r2SCAN gives K4Ni(N3)6·2H2O [P-1] a VB1–VB2 splitting in the spin channel of the VBM of 0.00 eV. BEEF-vdW gives Cu<sub>3</sub>IrIn<sub>8</sub> [Pm-3m, No. 221] a theoretical energy band gap of 0.00 eV. r2SCAN+rVV10 gives BiCu(CO<sub>3</sub>)<sub>2</sub> [P-1, No. 2] a density of 5.02 g/cc, an energy above the convex hull of competing phases of 114 meV per atom and an E<sub>coh</sub> of 5.13 eV per atom. r2SCAN gives 6H-perovskite Ba<sub>3</sub>ZnSb<sub>2</sub>O<sub>9</sub> a phonon cutoff frequency of 754 1/cm, a phonon band center of 296 1/cm, a Θ<sub>D</sub> from the first moment of the phonon DOS of 568 K, a widest gap in the phonon density of states of 24 1/cm, a zero-point energy (ZPE) of 55.1 meV per atom and a c<sub>V</sub>(298 K) of 0.353 J/(g K). r2SCAN+SOC gives Pd<sub>5</sub>AuSn<sub>3</sub> [P6<sub>3</sub>/mcm, No. 193] (at 2.5 GPa) a DOS within ~0.4 eV of E<sub>F</sub> of 0.310 states/eV per atom. r2SCAN+rVV10 predicts that Pb<sub>3</sub>CdCl<sub>8</sub> [C222, No. 21] has a hole effective mass along the c axis of 0.29 m0, a hole effective mass along [100] of 0.32 m0 and a m<sub>h</sub>* along b of 18 m0. HSE06 predicts that Cr<sub>Mg</sub> in glassy Ca<sub>10</sub>Mg<sub>10</sub>Si<sub>20</sub>O<sub>60</sub> (mean over sites) (remark: this method failed its lab check; a learned potential made the glass; HSE06 spreads holes too much in silica; often metastable; the carrier often lies away from the defect) has a (2+/3+) level relative to the valence band maximum of -0.21 eV and a (2+/3+) level's depth below the conduction band minimum of 5.94 eV. perturbation theory (r2SCAN) gives wurtzite BeTe (temperature: 900, bands: hse06, carriers: electrons, doping: 19) an electronic dielectric constant supplied to AMSET of 6.8.